* GaPd₂LiO₆ (space group C2/m, no. 12): r²SCAN unit cell volume 228.2 Å³, number of atoms in the cell 20, volume per atom 11.41 Å³
* Cu₂ThP₂ (space group P3̄m1, no. 164): r²SCAN+rVV10 unit cell volume (Z = 1) 89.35 Å³, volume per atom 17.87 Å³
* InLaSe₃ (space group P2₁/m, no. 11): GGA-PBEsol unit cell volume (10 atoms) 287.5 Å³
* HgPb₄Te₅ (space group I4/mmm, no. 139): PET-MAD-S 1.6 (machine-learned potential) unit cell volume 680.0 Å³, number of atoms in the cell 20, volume per atom 34.00 Å³
* Nb₂SnCGe₂ (space group I4̄m2, no. 119): GGA-PBEsol (remark: doubtful: it relaxed to a cell whose proportions differ from the given one's by over 8%) unit cell volume (12 atoms) 234.7 Å³
* K3Cr4F12 (space group P2/c): r²SCAN+U+rVV10 unit cell volume (38 atoms) 538.1 Å³, volume per atom 14.16 Å³
* Nb₂W₃Ta (space group Cmm2, no. 35): HISS unit cell volume (12 atoms) 200.4 Å³
* cubic Laves phase ytterbium dialuminide: r²SCAN-L unit cell volume (Z = 8) 473.0 Å³
* AuPrGe (space group P6₃mc, no. 186): GGA-PBE unit cell volume 140.3 Å³, number of atoms in the cell 6
* KYSiSe2S2 (space group P21): r²SCAN unit cell volume 371.4 Å³, number of atoms in the cell 14
* Pd6CuTe (space group C2/m): r²SCAN unit cell volume 245.8 Å³, number of atoms in the cell 16
* MgHfO3 (space group I4/mcm): rVV10 unit cell volume (Z = 4) 250.8 Å³
* hexagonal lanthana: GGA-PBE unit cell volume (Z = 1) 83.39 Å³
* aluminum: GGA-PBEsol unit cell volume (4 atoms) 65.13 Å³
* magnesium metavanadate (space group C2/c, no. 15): r²SCAN+U unit cell volume (36 atoms) 486.0 Å³
* Tl2Ga3P3S3 (space group Pm): PET-OMAD-S+D3(BJ) (machine-learned potential) unit cell volume (11 atoms) 245.8 Å³
* ordered AgAuSe₀.₅S₀.₅ (space group Pm, no. 6): PET-OMat-S+D3(BJ) (machine-learned potential) (remark: doubtful: it relaxed to a cell whose proportions differ from the given one's by over 8%) unit cell volume (6 atoms) 135.3 Å³, volume per atom 22.55 Å³
* pyrite-type palladium diarsenide: PET-OMAD-S (machine-learned potential) unit cell volume 215.3 Å³, number of formula units Z 4
* ScGe₂SbS₅ (space group Cm, no. 8): GGA-PBEsol unit cell volume (Z = 2) 388.4 Å³
* Cd₂Pt₄Y₃Ca (space group C2, no. 5): r²SCAN unit cell volume 436.8 Å³, number of atoms in the cell 20
* Ta3Ge (space group P42/n): GGA-PBEsol unit cell volume 543.0 Å³, number of formula units Z 8, volume per atom 16.97 Å³
* AgNiCu₄ (space group Amm2, no. 38): PET-OMat-S (machine-learned potential) unit cell volume 151.0 Å³, number of atoms in the cell 12
* Se2O5 (space group P21/c): r²SCAN+rVV10 unit cell volume 424.5 Å³, number of atoms in the cell 28
* Ag₂LiSO₄F (space group P4̄2m, no. 111): HSE unit cell volume (9 atoms) 118.9 Å³